Simulation summary

Crystal  Symmetry  Method  Result
tetragonal MgZnTe2  P-4m2  r²SCAN  cell volume V 248.8 Å³; number of formula units Z 2
hexagonal Au2Al  P-62m  HISS  cell volume V 148.0 Å³; number of formula units Z 3; volume per atom 16.45 Å³